When TiNb2Ge (titanium niobium germanide) in P42/mmc is calculated with r²SCAN, the volume is 17 Å³ per atom.

When amorphous Sb19Ge12Se69 is calculated with r²SCAN+rVV10 (remark: a learned potential made the glass; its conductivities tend to be high), the Cahill-Pohl minimum thermal conductivity at 300 K is 0.27 W/(m K), the Cahill-Pohl minimum thermal conductivity at high temperature is 0.27 W/(m K), the longitudinal speed of sound is 2.25 km/s and the transverse speed of sound is 1.23 km/s.

When Ru2Zn3Sn2 intermetallic in Pnma is calculated with r²SCAN, the interband ε2 (3 eV) is 14 and the interband ε2 (5 eV) is 14.

We ran r²SCAN+U on MgFeVO4 (magnesium iron vanadium oxide) in Imma and found that its largest atomic moment is 3.76 μB, its magnetisation is 0.48 T and its lead of parallel spins over the best other order is -138 meV per magnetic atom.

When a (100) slab of Sr2SnSb2 (strontium tin antimonide) in P4/mbm (12.3 Å thin film) is calculated with MS-B86bl (remark: doubtful), the density of states within about 0.2 eV of the Fermi level is 0.240 states/eV per atom.

When VNi4S4 (vanadium nickel sulfide) in I-42m is calculated with GGA-PBEsol, the volume is 15 Å³ per atom.

We ran PBEsol+D3 on Mg4ZnCdSe6 (magnesium zinc cadmium selenide) in P1 (remark: doubtful: it includes the strain energy of another functional's geometry) and found that its energy of mixing from Mg2CdSe3 and Mg2ZnSe3 in the Cc structure is 2.214 meV/atom.

When NaBrO3 in P213 is calculated with B3LYP, the Debye temperature is 300 K. In experiments on it, the Debye temperature is 247 K.

We ran GGA-PBEsol on IrRh6In intermetallic in P4/mmm and found that its volume is 14 Å³ per atom.

We ran HSE on the F-43m ZnTe(110)/F-43m GaSb(110) interface (remark: this method missed its lab check) and found that its conduction offset (film less substrate) is 0.64 eV. In experiments on the interface of GaSb with ZnTe, the conduction band offset is 1.25 eV (ZnTe's edge is the higher, (110) face, crystalline ZnTe on GaSb(110), photoemission).

We ran HSE on α-rhombohedral B and found that its theoretical band gap is 2.1 eV. As measured, B (phase not stated) has a band gap of 1.5 eV (0 K).

When Sr2CdBiAs in Cmc21 is calculated with r²SCAN+rVV10, the mean Bader charge (Sr) is 1.40 e, the mean Bader charge (Cd) is 0.13 e, the mean Bader charge (Bi) is -1.33 e and the mean Bader charge (As) is -1.60 e.